1. (010)-oriented orthorhombic intermetallic CoGaSn surface (Pnma): r2SCAN surface energy σ 1.01 J/m²
2. (0001)-oriented rhombohedral intermetallic Y<sub>2</sub>Co<sub>7</sub> surface (R-3m): r2SCAN surface energy σ 1.57 J/m²
3. (02-1)-oriented triclinic hafnium germanide Hf<sub>6</sub>Ge<sub>11</sub> surface (P1): r2SCAN surface energy σ 1.33 J/m²
4. (110)-oriented orthorhombic intermetallic Ba<sub>2</sub>Cd<sub>3</sub>Bi<sub>4</sub> surface (Cmce): r2SCAN surface energy σ 0.41 J/m²
5. Ba2Mn(PO4)2 (P21/c), (001) surface, ending in O over Ba and PO2: r2SCAN+U surface energy σ 0.56 J/m²
6. NbHfBa2O6(110) (Fm-3m): PBEsol surface energy σ 1.42 J/m²
7. (10-3)-oriented monoclinic magnesium platinum oxide MgPtO<sub>3</sub> surface (P2<sub>1</sub>/c): r2SCAN surface energy σ 1.83 J/m²
8. CeV4O12 (Pbcn), (001) surface: r2SCAN surface energy σ 0.38 J/m²
9. (001)-oriented tetragonal intermetallic WPd<sub>7</sub> surface (I4/mmm): r2SCAN surface energy σ 1.59 J/m²
10. CuEr3SiS7(10-10) (P6_3), terminated by S over S and Er: r2SCAN surface energy σ 0.68 J/m²
11. (001)-oriented orthorhombic barium gold oxide Ba<sub>2</sub>AuO<sub>3</sub> surface (Cmcm): r2SCAN+rVV10 surface energy σ 0.85 J/m²
12. (110)-oriented tetragonal intermetallic YHf<sub>2</sub>Re<sub>6</sub> surface (I4<sub>1</sub>/amd): r2SCAN surface energy σ 2.89 J/m²
13. YPt2 (Fd-3m), (100) surface, ending in half a plane of Y over 2 Pt: r2SCAN surface energy σ 1.49 J/m²
14. (10-14)-oriented rhombohedral lutetium zinc gallium oxide LuZnGaO<sub>4</sub> surface (R3m): r2SCAN (remark: may be polar) surface energy σ 1.39 J/m²
15. (10-1)-oriented triclinic sodium lead oxide Na<sub>4</sub>PbO<sub>4</sub> surface (P-1): r2SCAN surface energy σ 0.59 J/m²
16. (10-1)-oriented monoclinic C<sub>14</sub>F<sub>8</sub>S<sub>4</sub> surface (P2<sub>1</sub>/c): r2SCAN+D4 surface energy σ 0.09 J/m²